Simulation summary

[r2SCAN shifted to the HSE06 gap] cubic Fe4UP12 (Im-3, #204): direct absorption at 589 nm = 11 per μm, efficiency of an ideal solar cell 0.5 μm thick by direct absorption = 22.6 %
[r2SCAN+rVV10 shifted to the HSE06 gap] cubic AuSr2As (Fm-3m, #225): direct absorption at 589 nm = 36 per μm, efficiency of an ideal solar cell 0.5 μm thick by direct absorption = 19.9 %
[r2SCAN shifted to the HSE06 gap] mercury indium sulfide thiospinel: direct absorption at 589 nm = 4.8 per μm, efficiency of an ideal solar cell 0.5 μm thick by direct absorption = 22.3 %